Simulation summary

With HSE12s, we obtain for Mg$_{2}$LaBiO$_{6}$ in R3 (25% unlike-species pairs, R3 ordering) (remark: doubtful: it includes the strain energy of another functional's geometry) a configurational energy relative to the ordered R3 structure containing 100% unlike pairs of 38.42 meV/atom.
With HSE06 hybrid DFT, we obtain for NaLu$_{2}$NbO$_{6}$ in R3 (12% unlike-species pairs, R3 ordering) a configurational energy relative to the ordered R3 structure containing 100% unlike pairs of 142.7 meV/atom.